DFT results

Calculations on monoclinic Eu₂CN₂Cl₂ [C2/m] with PBEsol+SOC yield a magnetic moment of 13.92 μB/formula unit.

With GGA-PBE, we obtain for triclinic FeLa₂SiO₆ [P1̄] (remark: not the ground state) a net moment per formula unit of 4.0 μB.

Calculations on trigonal MoTiVS₆ [P3m1] with r2SCAN+D3(BJ) (remark: another spin order may be lower) yield a total magnetic moment of 0.97 μB per formula unit.

Calculations on trigonal Ni₂MgF₆ [P3̄1m] with r2SCAN+U (remark: the magnetic order is undecided) yield a total magnetic moment of 0.00 μB/formula unit.

With r2SCAN meta-GGA, we obtain for monoclinic AlPdAg₂ [P2/m] a magnetic moment of 0.00 μB/formula unit.

Calculations on monoclinic AlGaTe₃ [Cc] with HSE06 hybrid DFT yield a magnetic moment per formula unit of 0.00 μB.

With r2SCAN+rVV10, we obtain for Cr2ZrTe4 [Cm] a net moment of 7.84 μB/formula unit.

With r2SCAN meta-GGA, we obtain for monoclinic Pt₁₀As₃Te₁₇ [Cm] a total magnetic moment of 0.00 μB/formula unit.